First-principles data

zinc blende cadmium(II) oxide by GGA-PBE -> unit cell volume (8 atoms) 136.4 Å³
trigonal BaSi2 (P-3m1) by MACE-MPA-0 (machine-learned potential) -> unit cell volume 77.05 Å³, number of formula units Z 1
In2BiSbS6 (Pmn2_1) by GGA-PBEsol -> unit cell volume (Z = 2) 468.7 Å³, volume per atom 23.44 Å³
ZrMoO4 (P2_1/c) by r²SCAN -> unit cell volume (Z = 4) 272.9 Å³
La2YScSe6 (P2_1/c) by r2SCAN+rVV10 -> unit cell volume 536.4 Å³, number of formula units Z 2
Hf2ZrS4Se2 (P3m1) by rVV10 -> unit cell volume (9 atoms) 214.5 Å³
ScAl2BO6 (Pnma) by r²SCAN -> unit cell volume (Z = 4) 363.6 Å³
Nb4Ga2BC (P312) by r²SCAN -> unit cell volume 354.1 Å³, number of formula units Z 3
Cs2NaCrAs2 (Ibam) by r2SCAN+rVV10 -> unit cell volume 730.1 Å³, number of formula units Z 4
CaNi2Sn (P6_3/mmc) by r²SCAN -> unit cell volume 157.5 Å³, number of atoms in the cell 8
Fe2MnGa (Fm-3m) by HSE -> unit cell volume 223.8 Å³, number of formula units Z 4
CrMoFe8Rh2 (P-4m2) by r²SCAN (remark: doubtful) -> unit cell volume 154.5 Å³, number of atoms in the cell 12, volume per atom 12.88 Å³
AgScPbO4 (I-4) by MS1 -> unit cell volume (Z = 2) 268.2 Å³
Sc4TiAl5 (P4/mmm) by r²SCAN -> unit cell volume 185.5 Å³, number of formula units Z 1
InAl3As4 (P-43m) by GFN1-xTB (tight binding) -> unit cell volume 180.8 Å³, number of formula units Z 1
Tl2Cu3CrF12 (C2/m) by r2SCAN+U -> unit cell volume (Z = 2) 545.8 Å³
Tl3AgICl3 (R3m) by r2SCAN+rVV10 -> unit cell volume (hexagonal axes, Z = 3) 697.4 Å³
hcp elemental tin by PET-MAD-S 1.6 (machine-learned potential) -> unit cell volume 54.15 Å³, number of atoms in the cell 2, volume per atom 27.08 Å³
LiCd3 (Pm-3m) by PET-OMat-S (machine-learned potential) -> unit cell volume (4 atoms) 83.25 Å³
Cs3C8 (R-3m) by r2SCAN+rVV10 -> unit cell volume (hexagonal axes) 985.7 Å³, number of formula units Z 3, volume per atom 29.87 Å³
Ti2CrSi6 (C222) by MACE-MPA-0 (machine-learned potential) -> unit cell volume (18 atoms) 238.5 Å³
YAgTe2 (P3m1) by r2SCAN+rVV10 -> unit cell volume (4 atoms) 125.3 Å³, volume per atom 31.32 Å³
Y2CBr2 (R-3m) by rev-vdW-DF2 -> unit cell volume (hexagonal axes, Z = 3) 353.4 Å³
Ga5BP4Sb2 (P3m1) by r²SCAN -> unit cell volume 257.4 Å³, number of atoms in the cell 12, volume per atom 21.45 Å³
Tl4SbAsBi2 (I-4) by MACE-MPA-0 (machine-learned potential) -> unit cell volume 610.3 Å³, number of formula units Z 2
Ce2Ir5B2 (R-3m) by r²SCAN -> unit cell volume (hexagonal axes, Z = 6) 821.3 Å³
KPtGa (P4/nmm) by r2SCAN+rVV10 -> unit cell volume 146.6 Å³, number of atoms in the cell 6
Nb2MoAu (Fm-3m) by HSE -> unit cell volume 273.6 Å³, number of atoms in the cell 16
rock-salt ScN (Fm-3m) by GGA-PBEsol -> unit cell volume 88.99 Å³, number of formula units Z 4
GaSc3N4 (R-3m) by GGA-PBEsol -> unit cell volume (hexagonal axes) 256.8 Å³, number of formula units Z 3
HfAu4Ag (C2/m) by vdW-DF2 -> unit cell volume (12 atoms) 246.7 Å³
BaCuScS3 (Cmcm) by HSE -> unit cell volume (24 atoms) 513.1 Å³, volume per atom 21.38 Å³